Simulation summary

Q: What does DFT-r2SCAN give for Au6Al2Sn in C2/m?
A: The energy of formation is -0.20 eV/atom.

Q: What does r2SCAN shifted to the HSE06 gap give for the copper magnesium tin selenide Cu2MgSnSe4 in Pmn2_1, no. 31?
A: The computed onset above band gap is 0.07 eV, the onset of direct absorption at 10 per μm is 1.97 eV, the direct absorption at 589 nm is 14 per μm and the efficiency of an ideal solar cell 0.5 μm thick by direct absorption is 30.2 %.

Q: What does rev-vdW-DF2 give for the Al-Hf-Ir compound AlHfIr2 in Fm-3m, no. 225?
A: The volume is 15.7 Å³/atom.

Task: estimate the PBEsol+SOC result for the uranium iron sulfide UFeS3 in Cmcm, no. 63 (under uniaxial strain of +1.6% in the [001] direction).
Answer: net moment 0.35 μB/atom

Q: What does DFT-r2SCAN give for Ni3RhPt2 in P4/mmm?
A: The states at the Fermi level per eV per atom of its element (Ni 3d) is 1.08, the states at the Fermi level per eV per atom of its element (Rh 4d) is 0.81 and the states at the Fermi level per eV per atom of its element (Pt 5d) is 0.51.

Task: estimate the a dielectric-dependent hybrid+SOC result for the interface of KNbO3 with KTa0.75Nb0.25O3, coherently strained to (001)-oriented La0.5Bi0.5Sc0.75In0.25O3 (remark: this method failed a lab check: barrier for electrons).
Answer: electron barrier from the first layer into the second 0.393 eV

Q: What does DFT-r2SCAN give for CaAg3O(PO4)3 in P21/m?
A: The mean Bader charge (Ag) is 1.32 e, the mean Bader charge (Ca) is 1.69 e, the mean Bader charge (P) is 3.86 e and the mean Bader charge (O) is -1.32 e.

Task: estimate the DFT-HSE06 result for the point defect C_O in hexagonal La2O3 in P-3m1, no. 164 (remark: the host may rearrange around C_O(+2)).
Answer: metastable transition level above valence band (+3/+2) 2.59 eV, metastable transition level below conduction band (+3/+2) 2.72 eV, metastable transition level above valence band (+2/+1) 3.01 eV and metastable transition level below conduction band (+2/+1) 2.29 eV

Q: What does HSE06+SOC give for the strontium copper indium sulfide SrCuInS3 in P2_1/m, no. 11?
A: The undoped Seebeck coefficient (900 K) is -487 μV/K.

Q: What does DFT-r2SCAN give for the vanadium boride V3B2 in P4/mbm, no. 127?
A: The net moment is 0.00 μB/atom.

Q: What does DFT-r2SCAN give for IrCu11 in P-62m?
A: The density is 10.44 g/cm³, the mean distance to the nearest neighbour is 2.537 Å, the lattice constant a is 4.423 Å, the lattice constant c is 8.369 Å and the mean distance from the Cu site to its 12 nearest neighbours is 2.556 Å.

Task: estimate the r2SCAN+rVV10 result for the magnesium scandium indium telluride MgScInTe3 in Cmcm, no. 63.
Answer: electron mass (along a) 0.54 m_e, electron mass (along b) 0.58 m_e and electron mass (along c) 2.5 m_e

Q: What does DFT-r2SCAN give for the Zr-Tc-Cu compound Zr3Tc2Cu in P4/mmm, no. 123?
A: The energy of formation is -0.36 eV/atom.

Task: estimate the DFT-HSE06 result for ZnBeSe2 in I-42d.
Answer: electronic permittivity 5.83, refractive index 2.41, birefringence 0.026, reflectance below the gap 0.172 and electronic polarisability 11.6 Å³ per formula unit

Q: What does DFT-PBEsol give for Hf2NbRh6Zn3 in Immm (-1.5% uniaxial strain along [010])?
A: The computed band gap is 0.00 eV.

Task: estimate the r2SCAN+SOC result for InGeSe3 in P-31m, no. 162 (remark: The undoped crystal's own electrons and holes change the coefficient by 10 μV/K or more up to 10¹⁸ per cm³ at 900 K, and the second set's often at heavier doping and lower temperature too. Those values hang on the gap, and on giving electrons and holes the same relaxation time. r2SCAN usually makes a gap too narrow. HSE06 gives these bands a gap of 1.38 eV).
Answer: undoped conductivity over relaxation time (a, 600 K) 0.00033 ×10¹⁸ per Ω m s, undoped conductivity over relaxation time (a, 900 K) 0.017 ×10¹⁸ per Ω m s, undoped conductivity over relaxation time (c, 600 K) 0.00026 ×10¹⁸ per Ω m s and undoped conductivity over relaxation time (c, 900 K) 0.013 ×10¹⁸ per Ω m s

Q: What does DFT-r2SCAN give for the Pd-Pt-Cu compound Pd2Pt2Cu in Immm, no. 71?
A: The elastic constant (C44) is 68.4 GPa, the elastic constant (C55) is 33.3 GPa and the elastic constant (C66) is 80.8 GPa.

Q: What does DFT-r2SCAN give for RhPS in Pca21 (remark: signs depend on the cell's orientation)?
A: The ions' part of the Pockels coefficient (r33) is -0.37 pm/V, the ions' part of the Pockels coefficient (r23) is 0.17 pm/V, the ions' part of the Pockels coefficient (r13) is -0.01 pm/V, the ions' part of the Pockels coefficient (r51) is -0.06 pm/V and the ions' part of the Pockels coefficient (r42) is -0.05 pm/V.

Task: estimate the r2SCAN-L result for ordered Sn0.5Ge0.5Bi2Se4 in R3m, no. 160.
Answer: hole mass (harmonic mean over directions) 0.865 m_e and median energy of the optical transitions 2.981 eV

Task: estimate the BLYP result for BaZrN2 in P4/nmm (at 16 GPa) (remark: doubtful).
Answer: static permittivity 24.3

Task: estimate the DFT-r2SCAN result for Al2CuAsTe2 in I-4m2, no. 119.
Answer: volume 25.8 Å³/atom

Q: What does N12 give for Sb4Te3 in R-3m?
A: The energy of formation is -0.08 eV/atom.

Q: What does DFT-HSE06 give for LaCu2BiO2Se2 in P4mm (+0.5% biaxial strain in the (100) plane)?
A: The computed band gap is 0.98 eV.

Task: estimate the HSE06 with r2SCAN's spin-orbit shift result for MoSeTe on GaS.
Answer: computed lower sheet's gap 3.30 eV and computed upper sheet's gap 1.59 eV

Task: estimate the DFT (LDA) result for CrHfCN in Pmma (2 + 2 superlattice) (remark: doubtful).
Answer: volume 10.0 Å³/atom

Task: estimate the DFT-r2SCAN result for the Mg-In-Ga compound MgIn6Ga8 in R-3, no. 148.
Answer: states at the Fermi level per eV per atom of its element (In 5s) 0.15, states at the Fermi level per eV per atom of its element (In 5p) 0.33, states at the Fermi level per eV per atom of its element (Ga 4s) 0.11 and states at the Fermi level per eV per atom of its element (Ga 4p) 0.32

Task: estimate the r2SCAN+U result for K2TiF5 in Pnma.
Answer: computed band gap 1.97 eV

Q: What does DFT-r2SCAN give for the ruthenium molybdenum sulfide RuMo2S4 in P-1, no. 2?
A: The field gradient Vzz (Ru) is -3.33 ×10²¹ V/m², the field gradient's asymmetry (Ru) is 0.90, the quadrupole coupling size (Ru) is 37.1 MHz and the highest NQR line (Ru) is 9.97 MHz.

Q: What does DFT-r2SCAN give for the Ir-Cu-Al compound Ir3CuAl4 in P4/mmm, no. 123?
A: The volume is 13.3 Å³/atom.

Q: What does DFT-r2SCAN give for the zinc beryllium sulfide ZnBe2S3 in Fdd2, no. 43 (T/K = 600)?
A: The frequency below which heat is carried in 100 nm grains (50%) is 75 cm-1 and the frequency below which heat is carried in 100 nm grains (90%) is 224 cm-1.

Q: What does DFT-r2SCAN give for the Fe-Pt-Ni compound Fe5Pt4Ni4 in I4/m, no. 87 (8 GPa)?
A: The density of states within about 0.4 eV of the Fermi level is 0.759 states/eV per atom, the spin polarisation near the Fermi level is -62.06 % and the largest spin moment on one atom is 3.067 μB.

Task: estimate the DFT-r2SCAN result for the barium vanadium nitride BaVN2 in Cmce, no. 64 (T/K = 300).
Answer: lattice thermal conductivity (a) 4.0 W/(m K), lattice thermal conductivity (b) 1.9 W/(m K) and lattice thermal conductivity (c) 4.5 W/(m K)